Simulation summary

When Sb3Te2S [P-3m1] is calculated with r²SCAN+rVV10, the total spin moment is 0.00 μB/formula unit. When orthorhombic Ga6Ba [Cmmm, #65] is calculated with r2SCAN, the total spin moment is 0.00 μB/formula unit. We ran PBEsol on tetragonal NbTiHf2O8 [I-4m2, #119] and found that its total spin moment is 0.33 μB/formula unit. When orthorhombic Ti4CO [Imma, #74] is calculated with r2SCAN (remark: the magnetic order is undecided), the total spin moment is 0.77 μB/formula unit. When orthorhombic Pb2Mg6Si [Immm, #71] is calculated with r2SCAN, the total spin moment is 0.00 μB/formula unit. We ran r²SCAN+U on monoclinic RhNi2Ag2O6 [C2/m, #12] and found that its total spin moment is 1.00 μB/formula unit. When rock-salt holmium monotelluride is calculated with r2SCAN (remark: 4f moments left out), the total spin moment is 0.00 μB/formula unit. We ran r2SCAN on La2Sn2O7 [Fd-3m] and found that its total spin moment is 0.00 μB/formula unit. When Na2SO4 [C2] is calculated with HSE06, the total spin moment is 0.00 μB/formula unit. We ran r2SCAN on monoclinic VTa2Co2O8 [C2/c, #15] and found that its total spin moment is 0.00 μB/formula unit. We ran r2SCAN on monoclinic ZnCoB [P2_1/m, #11] and found that its total spin moment is 0.00 μB/formula unit. We ran r²SCANh on orthorhombic VOF (vanadium(III) oxyfluoride) [Pmn2_1, #31] and found that its total spin moment is 2.00 μB/formula unit.